Calculations on NaNdTi2O6 (space group P-1) with r2SCAN meta-GGA yield a static dielectric constant of 246. As measured, Nd0.5Na0.5TiO3 (alloy, perovskite, Pnma) has a static permittivity of 98 (ceramic, at microwave frequency). With r2SCAN meta-GGA, we obtain for tetragonal ZnBr₂O₄ (space group I4̄2d, tetragonal) a static dielectric constant of 7. With DFT (PBEsol), we obtain for rock-salt strontium monosulfide a static dielectric constant of 12. When it is measured, the static permittivity is 9.4. With r2SCAN+rVV10, we obtain for Li2PO2N (space group Cmc21) a static dielectric constant of 6. With DFT (PBEsol), we obtain for sulvanite copper niobium selenide a static dielectric constant of 8. With r2SCAN meta-GGA, we obtain for LiBF4 (space group P21) a static dielectric constant of 6. Calculations on trigonal Mg₂OsC₆N₆ (space group P3̄1m, trigonal) with r2SCAN+rVV10 yield a static dielectric constant of 6. With DFT (PBEsol), we obtain for monoclinic ordered ZrGe₀.₅Si₀.₅O₄ (space group Pm, monoclinic) a static dielectric constant of 23. Calculations on cubic zirconium(IV) oxide (space group Fm3̄m, cubic) (under 5 GPa pressure) with DFT (PBE) yield a static dielectric constant of 41. Experiment gives ZrO2 (cubic, Fm-3m) at ambient pressure a static permittivity of 27.2. With DFT (PBEsol), we obtain for tetragonal ZnBeS₂ (space group P4̄m2, tetragonal) a static dielectric constant of 8. With r2SCAN+rVV10, we obtain for monoclinic strontium thiocyanate (Sr(SCN)₂) (space group C2/m, monoclinic) a static dielectric constant of 7. Calculations on monoclinic calcium pyrotantalate (Ca₂Ta₂O₇) (space group P2₁, monoclinic) with r2SCAN meta-GGA yield a static dielectric constant of 30. Experiment gives Ca2Ta2O7 (monoclinic weberite polytype) a static permittivity of 22.6 (ceramic, microwave frequency, corrected for porosity). With r2SCAN meta-GGA, we obtain for chlorargyrite (silver monochloride) (under uniaxial strain of +3% in the [001] direction, other dimensions fixed) a static dielectric constant of 13. In experiments on unstrained AgCl (Fm-3m), the static permittivity is 12.3 (at 2 MHz). Calculations on BAsO3 (space group P21) with r2SCAN meta-GGA yield a static dielectric constant of 5. With r2SCAN+rVV10, we obtain for monoclinic SnP₄F₂ (space group Pm, monoclinic) a static dielectric constant of 14. Calculations on Li2SrSiS4 (space group I-42m) with r2SCAN meta-GGA yield a static dielectric constant of 9.